First-principles data

| Crystal | Space group | System | observed | Functional | Result |
|---|---|---|---|---|---|
| CaMg2CuAu4 | R-3m, rhombohedral | - | - | r²SCAN | g(EF) 0.29 per eV per atom |
| FeSeF7 | C2, monoclinic | - | - | r2SCAN+U+rVV10 | E_form -2.17 eV atom⁻¹ |
| BAs(110)/ε-GaSe(0001) interface | - | - | - | r2SCAN+rVV10 with HSE06 band edges | barrier height for holes going from the film to the substrate 0.22 eV; barrier height for electrons going from the substrate to the film 0.19 eV |
| SrCrIrO6 | P312, trigonal | - | - | HSE06 | optical dielectric constant 6.40; optical refractive index 2.53; linear birefringence 0.906; sub-gap reflectivity R 0.188; clamped-ion polarisability 18.5 Å³ per formula unit |
| BaSr2In2As4 | C2/m, monoclinic | - | - | r2SCAN+rVV10 | compression modulus 41 GPa |
| Zr4VC3N2 | R-3m, rhombohedral | - | - | PBEsol | atomic volume 11.6 Å³/atom |
| BeZn3Te4 | R3m, rhombohedral | +2.25% shear, axes [1-100] and [0001] | - | r²SCAN | lowest optical-branch frequency at the BZ center (negative for an imaginary mode) 36.80 cm⁻¹; direction-averaged optical dielectric constant 7.577; direction-averaged n(0) 2.753 |
| wurtzite AlN | - | - | bulk modulus = 210 GPa (wurtzite, derived from measured elastic constants) | PBEsol | compression modulus 202 GPa |